| compound | space group | method | formation energy [eV per atom] |
|---|---|---|---|
| C6H7ClO4S | P212121 | r²SCAN+rVV10 | -0.42 |
| Cs4CdSc2Cl12 | R-3m | MS0 | -2.13 |